Simulation summary

Formula, Space group, System, Theory, Volume [Å³ per atom]
Ru2Ni6Si3Ge, Pm, -1% biaxial strain in the (100) plane, r2SCAN, 11.6
trigonal Hg6S4SeTe, #156, -, PET-OMat-S (machine-learned potential), 29.2